r²SCAN0 predicts that Cs3LaCl6 in Fm-3m has a total magnetic moment of 0.00 μB per formula unit.
r²SCAN+rVV10 predicts that hexagonal RbKTe2 in P-62m has a total magnetic moment of 0.00 μB/formula unit.
r²SCAN gives tetragonal Cu3MnFeS4 in I-42m a total magnetic moment of 4.20 μB/formula unit.
r²SCAN+SOC gives CsCl-type TiCo a net moment of 0.86 μB/formula unit.
r²SCAN+U gives CsSrCrF6 in Imma a magnetic moment per formula unit of 0.00 μB.
vdW-DF-cx gives monoclinic MoO2 in P21/c a magnetic moment of 0.00 μB per formula unit.
r²SCAN gives trigonal FePdCu in P3m1 a magnetic moment of 3.45 μB per formula unit.
r²SCANh predicts that rhombohedral AcCu7In6O14 in R-3 has a total spin moment of 0.00 μB per formula unit.